compound & space group & method & conventional cell volume [Å³] & number of formula units Z & volume per atom [Å³] \\
\hline
Sc3AlN & Pm-3m & PBE & 85.89 & 1 & 17.18 \\